formula  space group  theory  result
Li₃NbO₄  P2/c  PBEsol  frequency of the lowest Γ-point optical mode (negative values denote imaginary frequencies) 111.6 cm⁻¹
AgZr₆Al  P4/mmm  PET-OMat-S (machine-learned potential)  frequency of the lowest Γ-point optical mode (negative values denote imaginary frequencies) 83.58 cm⁻¹
Al₆NP₅  Pmm2  PET-OMat-S (machine-learned potential)  frequency of the lowest Γ-point optical mode (negative values denote imaginary frequencies) 95.98 cm⁻¹; average lattice thermal conductivity at 300 K 18.88 W/mK; average lattice thermal conductivity of the isotopically pure crystal at 300 K 18.88 W/mK
Pb₃SnTe₄  R3̄m  PBEsol  frequency of the lowest Γ-point optical mode (negative values denote imaginary frequencies) 39.48 cm⁻¹